rhombohedral LiSrTeI (R-3m) was studied in r²SCAN+rVV10, where its Vzz(Li) equals 0.00 ×10²¹ V/m², its Vzz(Sr) equals 0.091 ×10²¹ V/m², its (Vxx − Vyy)/Vzz at the Sr site equals 0.00, its Sr quadrupolar coupling constant CQ (absolute value) equals 0.671 MHz, its max. NQR freq. (Sr) equals 0.112 MHz and its Vzz(Te) equals -0.69 ×10²¹ V/m².